When Au2BrCl (C2/m) is calculated with r2SCAN+rVV10, the volume of the conventional unit cell is 400.8 Å³, the number of formula units Z is 4 and the volume per atom is 25.05 Å³. We ran r2SCAN+D3(BJ) on Mg2SbAsSe6 (R3) and found that its unit cell volume (hexagonal axes) is 766.3 Å³ and its number of formula units Z is 3. We ran r²SCAN on Co3InC (Pm-3m) (remark: doubtful: a missing or small moment may come from starting with too little spin, or none) and found that its unit cell volume is 54.54 Å³, its number of formula units Z is 1 and its volume per atom is 10.91 Å³. When Ti3MoN2 (Imm2) is calculated with GGA-PBEsol, the volume of the unit cell is 146.3 Å³ and the number of atoms in the cell is 12. We ran r²SCAN on Zr2InC MAX phase (P63/mmc) and found that its unit cell volume (Z = 2) is 147.3 Å³. When Sc3SnTe2 (Immm) is calculated with PET-OMAD-S (machine-learned potential), the volume of the unit cell is 294.6 Å³ and the number of formula units Z is 2. We ran PET-MAD-S 1.6 (machine-learned potential) on InB4PSb4 (I-4) and found that its unit-cell volume is 379.0 Å³ and its number of formula units Z is 2. We ran GGA-PBE on Ga3AlN3As (P3m1) and found that its unit-cell volume is 111.8 Å³ and its number of atoms in the cell is 8. We ran rigid-ion Morse (force field) on CaSrTiZrO6 (F-43m) and found that its unit cell volume (40 atoms) is 516.0 Å³. When PtPb2 (I4/mcm) is calculated with AM05, the cell volume V (12 atoms) is 283.8 Å³ and the volume per atom is 23.65 Å³. When Ag3Cu2NiSn2 (Pm) is calculated with PET-OMat-S (machine-learned potential), the cell volume is 134.0 Å³, the number of formula units Z is 1 and the volume per atom is 16.75 Å³. When B2 ScPt (Pm-3m) is calculated with RPBE, the unit cell volume (Z = 1) is 36.94 Å³. When Zr2Ag2Al (I4/mmm) is calculated with r²SCAN, the unit-cell volume is 191.6 Å³ and the number of formula units Z is 2. We ran r²SCAN on CmFe2AsN (Cmcm) and found that its cell volume is 289.8 Å³ and its number of atoms in the cell is 20. When cubic perovskite lead metastannate is calculated with SCAN, the cell volume V (5 atoms) is 67.59 Å³. When LaSb (lanthanum monoantimonide) (P63/mmc) is calculated with PET-OMat-S (machine-learned potential), the volume of the unit cell (4 atoms) is 173.6 Å³ and the volume per atom is 43.40 Å³.